Crystal  Symmetry  Case  Functional  Remark  Result
trigonal La3SeS2  P-3m1  neutral vacant lanthanum site (next to 6 S), 24-atom cell, μi = μi(pure element)  PET-MAD-S 1.6 (machine-learned potential)  -  formation energy 2.5 eV
monoclinic PdGeSeS2  C2/m  valence-band holes  HSE06 + spin-orbit coupling  -  highest power factor over relaxation time (300 K) 5.4 ×10¹⁰ W/(m K² s); highest power factor over relaxation time (600 K) 13 ×10¹⁰ W/(m K² s); highest power factor over relaxation time (900 K) 24 ×10¹⁰ W/(m K² s)
monoclinic Al2Sr3As4  C2/c  vacant arsenic site, Wyckoff position 8f (0.16, 0.08, 0.57)  HSE06  further charges may be stable  transition level above valence band (+3/+2) 0.08 eV; transition level below conduction band (+3/+2) 1.70 eV; transition level above valence band (+2/+1) 0.16 eV; transition level below conduction band (+2/+1) 1.62 eV; transition level above valence band (+1/0) 1.15 eV; transition level below conduction band (+1/0) 0.62 eV
monoclinic ZnTeO4  C2/c  for T = 600 K  r2SCAN  -  median speed (heat carriers along the best direction) 2.7 km/s; median lifetime (heat carriers along the best direction) 2.9 ps
Ba7Rh2Ag2  P-1  -  r2SCAN  -  volume 39 Å³/atom
monoclinic NbOI3  C2  -  r²SCAN and r²SCAN+rVV10  signs depend on the cell's orientation  ions' part of the Pockels coefficient (r22) -20.5 pm/V; ions' part of the Pockels coefficient (r32) -3.25 pm/V; ions' part of the Pockels coefficient (r12) -2.46 pm/V; ions' part of the Pockels coefficient (r43) -0.98 pm/V; ions' part of the Pockels coefficient (r61) -0.41 pm/V; ions' part of the Pockels coefficient (r52) -0.53 pm/V
monoclinic Sn4Ir2Y3  C2/m  Mössbauer signal from 193Ir nuclei  r2SCAN  -  isomer shift against Ir metal (Ir) -0.60 mm/s
Fr2NaBiBr6  Fm-3m  -  HSEsol  -  volume 37 Å³/atom
CrPd6Te2  I4mm  -  r2SCAN  -  log moment slope with log volume 0.42; hydrostatic bulk modulus 108 GPa
rhombohedral Pt8LaSr3  R3m  -  r2SCAN  -  absorption of a small sphere in water (400 to 700 nm) 18 μm²/μm³; absorption of a small sphere in water (700 to 1350 nm) 4.8 μm²/μm³
rhombohedral IrAgK2Cl6  R-3  -  r²SCAN+rVV10  -  theoretical least direct gap with spin-orbit coupling 1.37 eV
tetragonal Cu2Y2O2TeSe  P4mm  -  r²SCAN shifted to the HSE06 gap  -  refractive index at long wavelengths 2.71; electronic permittivity 7.34; refractive index at 589 nm 2.98; birefringence at long wavelengths 0.064; birefringence at 589 nm 0.158; onset of direct absorption at 1 per μm 2.23 eV